DFT results

C6H18Cl2N18O4Zn in P3 was studied in r2SCAN+rVV10, where its unit-cell volume (Z = 1) equals 449.3 Å³.